Calculated properties

Ag7Si2 [P-3m1] by DFT-PBEsol -> cell volume V (9 atoms) 146.6 Å³, volume per atom 16.29 Å³
tetragonal SnZrGe2O8 [P-42m, No. 111] by DFT-PBEsol -> unit cell volume 127.0 Å³, number of atoms in the cell 12